We ran rev-vdW-DF2 on 1T-TiS2 (space group P-3m1) and found that its conventional cell volume (Z = 1) is 55.87 Å³.
When Ga2Al2GeSb2Te (space group C2) is calculated with r²SCAN+rVV10, the conventional cell volume (16 atoms) is 442.1 Å³.
We ran PBEsol on Al3As2Sb (space group I-4m2) and found that its conventional cell volume (12 atoms) is 298.8 Å³ and its volume per atom is 24.90 Å³.
We ran r²SCAN+rVV10 on TlAgTe2 (space group I-4m2) and found that its conventional cell volume (8 atoms) is 232.5 Å³ and its volume per atom is 29.06 Å³.